Simulation summary

Compound	Symmetry	System	Functional	Remark	Result
Bi3ScO6	P21/c	electrons	r2SCAN + SOC	-	(PF/τ)_max (300 K, abs(S) ≥ 100 μV/K) 3.0 ×10¹⁰ W/(m K² s)
shirokshinite (KNaMg2Si4O10F2)	-	n-type conduction	r2SCAN + SOC	-	(S²σ/τ)_max at room temperature 2.9 ×10¹⁰ W/(m K² s); (S²σ/τ)_max at T = 600 K 8.1 ×10¹⁰ W/(m K² s); (S²σ/τ)_max at T = 900 K 14 ×10¹⁰ W/(m K² s)
AgScCr2O8	I-4m2	n-type conduction	r2SCAN + SOC	The undoped crystal's own electrons and holes change the coefficient by 10 μV/K or more up to 10¹⁹ per cm³ at 900 K, and the second set's often at heavier doping and lower temperature too. Those values hang on the gap, and on giving electrons and holes the same relaxation time. r2SCAN usually makes a gap too narrow. HSE06 gives these bands a gap of 1.73 eV	(S²σ/τ)_max at room temperature 4.7 ×10¹⁰ W/(m K² s); (S²σ/τ)_max at T = 600 K 13 ×10¹⁰ W/(m K² s); (S²σ/τ)_max at T = 900 K 22 ×10¹⁰ W/(m K² s)
Hf3N4 (hafnium(IV) nitride)	C2/m	n-type conduction	HSE06 + SOC	-	(S²σ/τ)_max at room temperature 7.9 ×10¹⁰ W/(m K² s); (S²σ/τ)_max at T = 600 K 18 ×10¹⁰ W/(m K² s); (S²σ/τ)_max at T = 900 K 30 ×10¹⁰ W/(m K² s)